DFT results

PdCo3Fe2 (P4mm)
functional: DFT-HSE06
remark: doubtful: the cell isn't fully relaxed
volume of the conventional unit cell: 76.15 Å³
number of atoms in the cell: 6

Mo4Bi3YN12 (C2)
functional: DFT-HSE06
volume of the unit cell (40 atoms): 630.1 Å³

MoHfN (P4/nmm)
functional: DFT-HSE06
unit cell volume: 78.27 Å³
number of atoms in the cell: 6

AlInScN3 (P3m1)
functional: PET-OMAD-S (machine-learned potential)
unit cell volume: 63.95 Å³
number of atoms in the cell: 6

TaYO4 (C2/m)
functional: DFT-PBEsol
unit-cell volume (24 atoms): 362.7 Å³
volume per atom: 15.11 Å³

AlIn5N2Sb4 (Pm)
functional: PET-OMAD-S (machine-learned potential)
volume of the unit cell: 309.4 Å³
number of formula units Z: 1

V6AlGe (Pm-3)
functional: r2SCAN+rVV10
unit cell volume: 107.0 Å³
number of formula units Z: 1

Mg5BeS3Te3 (Cm)
functional: DFT-r2SCAN
unit cell volume (24 atoms): 618.5 Å³
volume per atom: 25.77 Å³